DFT results

With r²SCAN, we obtain for TaFe2 (space group P63/mmc) a spin moment per Ta atom of 0.27 Bohr magnetons and a spin moment per Fe atom of 2.55 Bohr magnetons.